First-principles data

| Crystal | Symmetry | Case | Method | Remark | Cleaving energy [J m⁻²] |
|---|---|---|---|---|---|
| ordered Bi₂Se₀.₅S₂.₅ | Pm, no. 6 | two-dimensional structure, 1 ML | PBE+D3(BJ) | - | 0.36 |
| CdZnCl4 | C2/m | sheet, 1 layer | PBE+D3(BJ) | - | 0.20 |
| ordered Zr₀.₅Ti₀.₅NCl | Pmm2, no. 25 | two-dimensional structure, 2-layer | MACE-MPA-0+D3(BJ) (machine-learned potential) | - | 0.30 |
| SnSSe | P2/m, no. 10 | two-dimensional structure, 1 ML | PBE+D3(BJ) | - | 0.34 |
| beta-H₂NiO₂ | - | two-dimensional structure, 3-layer | r2SCAN+rVV10 | - | 0.72 |
| ordered YCI₀.₅Br₀.₅ | Cm, no. 8 | two-dimensional structure, 1 ML | PBE+D3(BJ) | - | 0.26 |
| 1T-TiSe₂ | - | two-dimensional structure, 1 ML | PBE+D3(BJ) | - | 0.57 |
| Zn2PBr | R3m | sheet, 4 layers | PBE+D3(BJ) | - | 0.32 |
| BiSbSeTe₂ | C2/m, no. 12 | two-dimensional structure, 3-layer | PET-OMAD-S+D3(BJ) (machine-learned potential) | - | 0.71 |
| ordered FeSe₀.₂₅Te₀.₇₅ | Amm2, no. 38 | two-dimensional structure, 2-layer | PBE+D3(BJ) | - | 0.61 |
| YTe₃ | Cmcm, no. 63 | two-dimensional structure, 2-layer | PBE+D3(BJ) | doubtful | 0.67 |
| ordered W₀.₅Mo₀.₅Te₂ | Cm, no. 8 | two-dimensional structure, 3-layer | PET-OMat-S+D3(BJ) (machine-learned potential) | - | 0.59 |
| GeSb₂Te₄ | R3m, no. 160 | two-dimensional structure, 1 ML | LDA | - | 0.42 |
| ordered In₀.₅Ga₀.₅Se₀.₅Te₀.₅ | R3m, no. 160 | two-dimensional structure, 4-layer | LDA | - | 0.19 |
| Sb₂Se₂Te | R3̄m, no. 166 | two-dimensional structure, 2-layer | r2SCAN+D4 | - | 0.27 |
| ordered MoS₁.₅Se₀.₅ | P2₁/m, no. 11 | two-dimensional structure, 1 ML | optB88-vdW | - | 0.43 |
| WMoS2Se2 | Cm | sheet, 3 layers | MACE-MPA-0+D3(BJ) (machine-learned potential) | - | 0.52 |
| Pt₃S₂Se₄ | C2/m, no. 12 | two-dimensional structure, 2-layer | PET-OMAD-S+D3(BJ) (machine-learned potential) | - | 1.08 |
| rhombohedral Sb₂Se₃ | - | two-dimensional structure, 3-layer | SevenNet-0+D3(BJ) (machine-learned potential) | - | 0.43 |
| WSSe | Pm, no. 6 | two-dimensional structure, 4-layer | PBE+D3(BJ) | - | 0.60 |
| Sb₂SeTe₂ | R3m, no. 160 | two-dimensional structure, 1 ML | LDA | - | 0.35 |
| Zn₃SiSe | P3m1, no. 156 | two-dimensional structure, 2-layer | rev-vdW-DF2 | - | 0.38 |
| MgHgI4 | P21/m | sheet, 2 layers | PET-OMAD-S+D3(BJ) (machine-learned potential) | - | 0.33 |
| BN | P6̄m2, no. 187 | two-dimensional structure, 1 ML | PBEsol | doubtful: it includes the strain energy of another functional's geometry | 0.03 |
| 2H-TaS2 | P63/mmc | sheet, 3 layers | LDA | - | 0.40 |
| GeSSe | P3m1 | sheet, 2 layers | PBE+D3(BJ) | - | 0.36 |
| InSe | R3m | sheet, 1 layer | MACE-MPA-0+D3(BJ) (machine-learned potential) | - | 0.28 |
| 4H-PbI₂ | P6₃mc, no. 186 | two-dimensional structure, 3-layer | PBE+D3(BJ) | - | 0.21 |
| graphite (C) | P63/mmc | sheet, 1 layer | LDA | doubtful: differences from other cells or methods may come from unequal k-meshes, smearings or other settings | 0.17 |
| Sb2Te3 | R-3m | sheet, 2 layers | PBE+D3(BJ) | - | 0.48 |
| PbBi₂Te₄ | R3m, no. 160 | two-dimensional structure, 1 ML | LDA | - | 0.37 |
| ordered Sn₀.₇₅Ge₀.₂₅Se₂ | P2/m, no. 10 | two-dimensional structure, 1 ML | MACE-MPA-0+D3(BJ) (machine-learned potential) | - | 0.39 |